tetragonal Ga₂AsSb in P4̄m2 by r²SCAN (remark: without LO-TO splitting) => top zone-centre optical mode 258 cm⁻¹
CH3EuO7S in P41 by HSE => calculated band-gap energy 2.83 eV
hexagonal NbNaS₂(0001) surface in P6₃/mmc, half a plane of Na termination above S, from the bulk band edges by r²SCAN (remark: The ionisation energy lies outside the usual range, so it may be wrong) => E_vac − E_CBM 0.98 eV
Zr3SiO8 in I-42m, P on Si's site, in the growth that favours it most by r²SCAN with HSE06 band edges (remark: further charges may be stable) => defect formation energy at the valence band maximum (q = +1) -3.68 eV, defect formation energy at the valence band maximum (q = 0) 1.16 eV, defect formation energy at the valence band maximum (q = -1) 7.11 eV
trigonal Pt₂HfSSe₅ in P3m1 by vdW-DF3-opt1 => density of states N(E) averaged over approximately EF ± 0.2 eV 0.105 states/eV per atom
monoclinic BaS₄O₁₃ in C2/c by r²SCAN => C46 4.1 GPa
hexagonal Al₄Y₃Si₂ in P6̄2m by r²SCAN => volume 19.8 Å³/atom
ZrCoCuIn in F-43m by r²SCAN with spin–orbit coupling => orbital magnetic moment of cobalt with spins along [1 1̄ 1] 0.063 μB, orbital magnetic moment of zirconium with spins along [110] 0.000 μB, orbital magnetic moment of cobalt with spins along [110] 0.067 μB
P-3m1 MgI2(0001) on Pca21 ZrO2(100) by r²SCAN+rVV10 => interfacial work of separation 0.267 J/m^2, shortest interatomic distance across the interface 3.34 Å, interfacial dipole energy -0.415 eV
monoclinic TiZnSb₂O₆ in Pm by r²SCAN => zz component of the Zn electric-field-gradient tensor in its principal axis system 6.76 ×10²¹ V/m², EFG asymmetry parameter η at the Zn site 0.78, Zn NQCC (absolute value) 20.0 MHz, Zn NQR frequency ν_NQR (highest line) 5.47 MHz, zz component of the Ti electric-field-gradient tensor in its principal axis system 4.15 ×10²¹ V/m², EFG asymmetry parameter η at the Ti site 0.01
WBaO₄-II, promethium dopant on a barium site (Pm(Ba)), site 4e at 0.5 0.56 0.85 by r²SCAN with HSE06 band edges (remark: further charges may be stable) => ZPL position for hole capture by a center of charge 0 4.09 eV, structural relaxation energy after a defect of charge 0 captures a hole 1.03 eV, ⟨ħω⟩ (h⁺ capture, initial q = 0) 77 meV, lower bound on the HR factor for hole capture at charge 0 13.5, classical energy barrier for hole capture by multiphonon emission at charge 0 2.27 eV, emission peak energy for radiative hole capture in charge state 0 3.06 eV
Hf5ZrO6 in P-6, +1.5% shear strain between [1-100] and [0001] by GGA-PBEsol => lowest optical phonon frequency at Γ (imaginary shown as negative) 129.6 cm⁻¹
orthorhombic GaAu₆Mg₅ in Immm by r²SCAN => bulk modulus K 96 GPa
cubic BiAuF₆ in Fm3̄m by GGA-PBEsol => volume 20.3 Å³/atom
La2Zr2O7 in C2/m, N on O's site, site 4i at 0.44 0 0.72 by r²SCAN with HSE06 band edges => zero-phonon energy for electron capture at a centre of charge 0 3.58 eV, E_rel (e⁻ capture at q = 0) 1.25 eV, average vibrational quantum for electron capture by a centre of charge 0 51 meV, lower bound on the HR factor for electron capture at charge 0 24.4, emission peak energy for radiative electron capture in charge state 0 2.32 eV
tetragonal Tl₂IBr in P4/mmm by r²SCAN shifted to the HSE06 gap with spin–orbit coupling => calculated absorption onset relative to the band gap 0.36 eV, E_onset (direct absorption, α = 10/μm) 3.06 eV, α_dir(589 nm) 0.27 per μm, maximum theoretical PV efficiency for a 0.5-micrometer-thick absorber (direct absorption only) 15.1 %